DFT results

BEEF-vdW gives the neutral point defect V_Ga (11-fold site) in YZnGa₅ (space group P4/mmm) (28-atom cell, from the pure elements) (remark: doubtful: it includes the strain energy of another functional's geometry) a formation energy E_f of 0.21 eV.

PET-OMat-S (machine-learned potential) predicts that VFe₂Pd₆ (space group Fmmm) (-3% uniaxial strain along [001], other dimensions held) has an E(ε) − E(0) of 8.563 meV/atom and an applied uniaxial stress (σ > 0 for tension) of -6.470 GPa.

r2SCAN meta-GGA gives the (0001) cobalt metal surface (space group R3̄m) (14.7 Å film) a mean density of states in a window of roughly ±0.2 eV centred on E_F of 0.793 states/eV per atom and a largest local magnetic moment (spin contribution) of 2.127 μB.

r2SCAN meta-GGA predicts that TaNiRh₂ (space group P4/mmm) has a principal EFG component V_zz at the Ta site of -2.43 ×10²¹ V/m², an electric field gradient asymmetry η at the tantalum nucleus of 0.00, a magnitude of C_Q(Ta) of 186 MHz, a maximum tantalum nuclear quadrupole resonance (NQR) frequency of 40.0 MHz, a principal EFG component V_zz at the Ni site of -1.29 ×10²¹ V/m² and an electric field gradient asymmetry η at the nickel nucleus of 0.00.

HSE12s predicts that Ni₂GaSnAl (space group P2/m) (1 + 1 superlattice) has a volume per atom of 14.8 Å³/atom.

HSE06 hybrid DFT predicts that NaLiBe₂Sb₂ (space group P3̄m1) (+1.2% uniaxial strain along [11-20]) has a lowest zone-centre optic mode frequency (negative when imaginary) of 55.17 cm⁻¹.

r²SCAN with HSE06 band edges predicts that the point defect V_Ge in Al₂Ge₂O₇ (space group C2/c) (remark: further charges may be stable) has a (2-/4-) defect level above the top of the valence band of 4.31 eV and a (2-/4-) defect level below the bottom of the conduction band of 1.31 eV.

r²SCAN+rVV10 gives Cs₂OsBrCl₅ (space group I4mm) a CBM effective mass of 4.70 m₀.

r2SCAN meta-GGA predicts that EuSi₆ON₈ (space group Imm2) has a ΔH_f of -1.50 eV atom⁻¹.

r2SCAN meta-GGA predicts that SrMo2Si2C (space group P4/mmm) (+2.4% shear strain between [100] and [001]) has a lowest zone-centre optic mode frequency (negative when imaginary) of 137.8 cm⁻¹.

r2SCAN meta-GGA gives Sr₂Al₇Ge (space group P4mm) an avg. Im ε_inter for λ from 800 to 2500 nm of 23.

HSE06 hybrid DFT predicts that Sr₂BiSbO₆ (space group R3̄) (at 4 GPa) has a cell parameter a of 5.949 Å, a c-axis length of 14.07 Å, a density ρ of 6.955 g/cm3, an average distance from each atom to its closest neighbor of 2.113 Å, a shortest Sb–X distance (X in the first shell) of 1.983 Å and a longest Sb bond length in the first coordination shell of 1.983 Å.